DFT results

| Formula | Space group | Theory | Remark | Result |
|---|---|---|---|---|
| BaRh2Zn3 | P6/mmm | SevenNet-0 (machine-learned potential) | doubtful: it relaxed to a cell whose proportions differ from the given one's by over 8% | formation enthalpy -0.40 eV/atom |
| SrCaNiGa | R3m, No. 160 | r2SCAN+rVV10 | - | density of states at the Fermi energy 0.85 per eV per atom |
| TiPoO4 | Pnna | r2SCANh | - | average volume per atom 12.1 Å^3/atom |
| NaLiIrCl6 | P-31c, No. 163 | HSE06 | - | theoretical Eg (direct) 1.19 eV |